Computed values

## YMgAuGa (space group F-43m)
r2SCAN meta-GGA results
remark: metallic, and in good metals electrons carry most of the heat
electronic contribution to the thermal conductivity at 300 K (Wiedemann–Franz law): 47 W m⁻¹ K⁻¹
bulk/shear modulus ratio: 2.82
vl: 3.90 km s⁻¹
transverse elastic wave velocity vt: 1.91 km s⁻¹
average speed of sound: 2.15 km s⁻¹
Debye temperature TD: 234 K
minimal lattice thermal conductivity (k_min): 0.58 W m⁻¹ K⁻¹

## Zr2Ga intermetallic (space group I4/mcm)
r2SCAN meta-GGA results
remark: metallic, and in good metals electrons carry most of the heat
electronic contribution to the thermal conductivity at 300 K (Wiedemann–Franz law): 19 W m⁻¹ K⁻¹
bulk/shear modulus ratio: 1.93
vl: 5.26 km s⁻¹
transverse elastic wave velocity vt: 2.91 km s⁻¹
average speed of sound: 3.25 km s⁻¹
Debye temperature TD: 354 K
minimal lattice thermal conductivity (k_min): 0.83 W m⁻¹ K⁻¹